tetragonal CuAu3 in No. 139 | r²SCAN | mean Bader basin volume (Cu) 11.4 Å³ | mean Bader basin volume (Au) 17.7 Å³
trigonal FrK2Yb(PO4)2 in No. 164 | r²SCAN | mean Bader basin volume (Fr) 35.4 Å³ | mean Bader basin volume (K) 19.0 Å³ | mean Bader basin volume (Yb) 12.1 Å³ | mean Bader basin volume (P) 2.8 Å³ | mean Bader basin volume (O) 16.3 Å³